Computed values

Q: What does r2SCAN meta-GGA give for Sc4V23GaGe24 (space group C2)?
A: The unit cell volume is 1571 Å³ and the number of formula units Z is 2.

Task: estimate the HSE06 hybrid DFT result for the rubidium cadmium tin telluride Rb₂CdSnTe₄ (space group I-42m, tetragonal).
Answer: volume of the unit cell 604.1 Å³ and number of formula units Z 2

Task: estimate the r2SCAN meta-GGA result for the lithium scandium oxide Li₄Sc₂O₅ (space group R3m, rhombohedral).
Answer: unit cell volume (hexagonal axes) 330.7 Å³ and number of atoms in the cell 33

Q: What does HSEsol give for the cadmium scandium sulfide CdSc₂S₄ (space group Fd-3m, cubic)?
A: The volume of the conventional unit cell (Z = 8) is 1216 Å³.

Q: What does MACE-MPA-0 (machine-learned potential) give for InGaSeTe (space group C2, monoclinic)?
A: The unit cell volume is 499.2 Å³ and the number of formula units Z is 4.

Task: estimate the MS-B86bl result for the hafnium selenide HfSe (space group I4₁md, tetragonal).
Answer: conventional cell volume 153.0 Å³, number of atoms in the cell 8 and volume per atom 19.12 Å³

Task: estimate the DFT-LDA result for the lithium silver strontium arsenide Li₃AgSr₄As₄ (space group I-42m, tetragonal).
Answer: unit-cell volume 534.3 Å³ and number of formula units Z 2

Task: estimate the DFT (PBEsol) result for the barium lutetium zinc selenide BaLu₂ZnSe₅ (space group I4/mcm, tetragonal).
Answer: unit cell volume (Z = 4) 851.7 Å³